Computed values

crystal & symmetry & functional & result \\
\hline
NaDyNiWO$_{6}$ & P2$_{1}$ & r²SCAN+U & root-mean-square displacement of oxygen atoms along a at 298 K 0.079 angstrom; u$_{rms}$(O) along b at 298 K 0.079 angstrom; O c-axis RMS displacement at 298 K 0.079 angstrom \\
zinc selenite & Pbca & DFT-r2SCAN & root-mean-square displacement of zinc atoms along a at 298 K 0.099 angstrom; u$_{rms}$(Zn) along b at 298 K 0.089 angstrom; Zn c-axis RMS displacement at 298 K 0.111 angstrom; root-mean-square displacement of selenium atoms along a at 298 K 0.081 angstrom; u$_{rms}$(Se) along b at 298 K 0.087 angstrom; Se c-axis RMS displacement at 298 K 0.096 angstrom \\
NaScCl4 & Pbcn & r²SCAN+rVV10 & root-mean-square displacement of chlorine atoms along a at 298 K 0.162 angstrom; u$_{rms}$(Cl) along b at 298 K 0.151 angstrom; Cl c-axis RMS displacement at 298 K 0.152 angstrom \\
TaSn$_{2}$ & Fddd & DFT-r2SCAN & root-mean-square displacement of tantalum atoms along a at 298 K 0.063 angstrom; u$_{rms}$(Ta) along b at 298 K 0.060 angstrom; Ta c-axis RMS displacement at 298 K 0.064 angstrom; root-mean-square displacement of tin atoms along a at 298 K 0.090 angstrom; u$_{rms}$(Sn) along b at 298 K 0.092 angstrom; Sn c-axis RMS displacement at 298 K 0.099 angstrom \\
Ca5CoO6 & C2/m & r²SCAN+U & root-mean-square displacement of calcium atoms along a at 298 K 0.070 angstrom; u$_{rms}$(Ca) along b at 298 K 0.070 angstrom; Ca c-axis RMS displacement at 298 K 0.070 angstrom; root-mean-square displacement of cobalt atoms along a at 298 K 0.097 angstrom; u$_{rms}$(Co) along b at 298 K 0.089 angstrom; Co c-axis RMS displacement at 298 K 0.086 angstrom \\
Mg2MnAl3S8 & R-3m & DFT-r2SCAN & S c-axis RMS displacement at 298 K 0.101 angstrom; root mean square atomic displacement (S, ⊥ c, 298 K) 0.091 angstrom \\
Ba$_{8}$Zr$_{3}$Sb$_{4}$O$_{24}$ & I4/mmm & DFT-r2SCAN & O c-axis RMS displacement at 298 K 0.087 angstrom; root mean square atomic displacement (O, ⊥ c, 298 K) 0.087 angstrom \\
NbCoB$_{2}$ & Pnma & DFT-r2SCAN & root-mean-square displacement of boron atoms along a at 298 K 0.063 angstrom; u$_{rms}$(B) along b at 298 K 0.059 angstrom; B c-axis RMS displacement at 298 K 0.064 angstrom \\
YCoGe & Pnma & DFT-r2SCAN & root-mean-square displacement of yttrium atoms along a at 298 K 0.072 angstrom; u$_{rms}$(Y) along b at 298 K 0.073 angstrom; Y c-axis RMS displacement at 298 K 0.075 angstrom; root-mean-square displacement of cobalt atoms along a at 298 K 0.086 angstrom; u$_{rms}$(Co) along b at 298 K 0.076 angstrom; Co c-axis RMS displacement at 298 K 0.079 angstrom \\
inverse spinel copper cobaltite & Imma & r²SCAN+U & root-mean-square displacement of oxygen atoms along a at 298 K 0.066 angstrom; u$_{rms}$(O) along b at 298 K 0.068 angstrom; O c-axis RMS displacement at 298 K 0.067 angstrom \\
BaZrSi$_{2}$O$_{7}$ & P2$_{1}$/c & DFT-r2SCAN & root-mean-square displacement of barium atoms along a at 298 K 0.087 angstrom; u$_{rms}$(Ba) along b at 298 K 0.092 angstrom; Ba c-axis RMS displacement at 298 K 0.087 angstrom; root-mean-square displacement of zirconium atoms along a at 298 K 0.063 angstrom; u$_{rms}$(Zr) along b at 298 K 0.063 angstrom; Zr c-axis RMS displacement at 298 K 0.064 angstrom \\
BiCdO$_{3}$ & R3 & DFT-r2SCAN & Bi c-axis RMS displacement at 298 K 0.089 angstrom; root mean square atomic displacement (Bi, ⊥ c, 298 K) 0.076 angstrom; Cd c-axis RMS displacement at 298 K 0.097 angstrom; root mean square atomic displacement (Cd, ⊥ c, 298 K) 0.087 angstrom; O c-axis RMS displacement at 298 K 0.110 angstrom; root mean square atomic displacement (O, ⊥ c, 298 K) 0.096 angstrom \\